Simulation summary

With rev-vdW-DF2, we obtain for ordered SiAs0.5P0.5 (space group P-6m2, #187) a mass per unit volume of 3.08 g/cc and a decomposition energy ΔE_d (compound minus competing phases) of 26 meV per atom. With AM05, we obtain for CaMgGa3 (space group I-4m2, #119) a density of electronic states g(E) within roughly 0.2 eV on either side of the Fermi level of 0.241 states/eV per atom. With r2SCAN meta-GGA, we obtain for Gd2Mo2C3 (space group C2/m) an occupied C 2p band centre relative to E_F of -3.37 eV. Calculations on La5RuTl2 (space group Pbam, #55) with r²SCAN+DMFT at 600 K with a fixed double counting, paramagnetic yield a DMFT gap in the paramagnetic phase of 0.0 eV, a mass enhancement m*/m from DFT+DMFT of 1.00, a linear specific-heat coefficient γ (DMFT, per f.u.) of 15.8 mJ/(mol K²), a highest DMFT-calculated instantaneous local moment along the quantization axis of 1.45 Bohr magnetons and a maximum persistent local magnetic moment along one axis in the paramagnetic state (DMFT) of 0.00 Bohr magnetons.